crystal & space group & method & remark & net moment per formula unit [μB] \\
\hline
Cd$_{2}$Dy$_{4}$FeLi & R$\bar{3}$m & GGA-PBEsol & another spin order may be lower & 20.49 \\
orthorhombic Tl$_{4}$Te$_{2}$SeS & Pmc2$_{1}$ & optB86b-vdW & - & 0.00 \\
BaCuFTe & P4/nmm & r²SCANh & - & 0.00 \\
CoO$_{3}$Ru & R$\bar{3}$ & r²SCAN+U & - & 1.0 \\
CdFe$_{5}$O$_{8}$ & I$\bar{4}$m2 & PBE+U & another spin order may be lower & 4.00 \\
AlCs$_{2}$F$_{6}$In & Fm$\bar{3}$m & HSEsol & - & 0.00 \\
As$_{4}$CdFeGe$_{2}$ & I$\bar{4}$ & r2SCAN meta-GGA & another spin order may be lower & 3.93 \\
CoGaNiSc$_{2}$ & Imm2 & r2SCAN meta-GGA & - & 0.00 \\
Dy$_{4}$Hg$_{5}$Ni$_{2}$ & P2/m & r²SCAN+rVV10 & 4f moments left out & 0.00 \\
AlCo$_{4}$Pt$_{4}$ & I4/mmm & GGA-PBEsol & another spin order may be lower & 7.66 \\
HfO$_{8}$Ti$_{2}$W & C222 & GGA-PBEsol & another spin order may be lower & 1.52 \\
Au5Cd8O2 & I4/mmm & r2SCAN meta-GGA & - & 0.00 \\
Nb$_{9}$Ni$_{2}$S$_{6}$ & P$\bar{6}$2m & r²SCAN+rVV10 & - & 0.00 \\
HfTiZn$_{4}$ & Pmmm & r2SCAN meta-GGA & - & 0.00 \\
Co$_{2}$ZnZr$_{6}$ & Immm & r2SCAN meta-GGA & - & 0.13 \\
BiS$_{4}$Ta$_{2}$ & R$\bar{3}$m & GGA-PBEsol & - & 0.00 \\
CsO$_{4}$SrTa & P4/nmm & r2SCAN meta-GGA & - & 0.00 \\
F$_{10}$H$_{5}$P$_{3}$ & P1 & r²SCAN+D4 & - & 0.00 \\
Sn3S4 & C2/m & r²SCAN+rVV10 & - & 0.00 \\
KP$_{3}$Pa$_{2}$ & P$\bar{3}$m1 & r2SCAN meta-GGA & the magnetic order is undecided & 0.25 \\
Sc3Ti3BTe2 & P-62m & r2SCAN meta-GGA & - & 0.00 \\
Co$_{3}$Ga$_{2}$ & P4/mmm & r2SCAN meta-GGA & - & 2.42 \\
Sn$_{2}$Ti$_{3}$ & R$\bar{3}$m & r2SCAN meta-GGA & - & 3.82 \\
RuCo6Ag3 & P3m1 & HSE06 hybrid DFT & another spin order may be lower & 13.41 \\